Computed values

perturbation theory for the Raman spectrum (r2SCAN, on rev-vdW-DF2's modes) gives tin(II) bromide (Pnma, No. 62) a Raman efficiency of the most intense line above 50 cm⁻¹ of 2203.0 10⁻⁹ per cm and steradian, a total Raman efficiency S_tot for shifts above 50 cm⁻¹ without LO lines of 5813.2 10⁻⁹ per cm and steradian and a Raman peak area ratio A_strongest/A_total for non-LO modes above 50 cm⁻¹ of 38 %.